{"formula": "CaCo4O8", "sg": "R-3m", "xc": "DFT-PBEsol", "unit cell volume (hexagonal axes, 39 atoms) [Å³]": 436.6, "volume per atom [Å³]": 11.20}
{"formula": "Tl2PdCl4", "sg": "P4/mmm", "xc": "r²SCAN+rVV10", "unit cell volume [Å³]": 207.3, "number of atoms in the cell": 7}
{"formula": "SrCd2YTe4", "sg": "P2/m", "xc": "r²SCAN+SOC", "unit cell volume (Z = 1) [Å³]": 257.6}
{"formula": "SrAuAs", "sg": "P6_3/mmc", "xc": "TPSS", "unit cell volume (Z = 2) [Å³]": 149.9, "volume per atom [Å³]": 24.98}
{"formula": "BaPdS3", "sg": "P63/mmc", "xc": "MACE-MPA-0 (machine-learned potential)", "unit cell volume [Å³]": 230.2, "number of atoms in the cell": 10, "volume per atom [Å³]": 23.02}
{"formula": "Ca2TiSe4", "sg": "Cmmm", "xc": "DFT-PBEsol", "unit cell volume (14 atoms) [Å³]": 370.4}
{"formula": "TlPbF3", "sg": "R-3c", "xc": "r²SCAN+rVV10", "unit cell volume (hexagonal axes, Z = 6) [Å³]": 604.2, "volume per atom [Å³]": 20.14}
{"formula": "TaBeB2", "sg": "Cmcm", "xc": "DFT-r2SCAN", "unit cell volume [Å³]": 140.3, "number of formula units Z": 4}
{"formula": "indium arsenate (InAsO4)", "sg": "Pnma", "xc": "r²SCAN+rVV10", "unit cell volume (24 atoms) [Å³]": 316.1}
{"formula": "MnP-type nickel monosilicide", "xc": "DFT-PBE", "unit cell volume (Z = 4) [Å³]": 97.82}
{"formula": "In2AlN3", "sg": "P3m1", "xc": "r²SCAN+rVV10", "unit cell volume [Å³]": 164.6, "number of atoms in the cell": 12}
{"formula": "Lu3TaO7", "sg": "R3m", "xc": "r²SCANh", "unit cell volume (hexagonal axes) [Å³]": 515.1, "number of formula units Z": 3}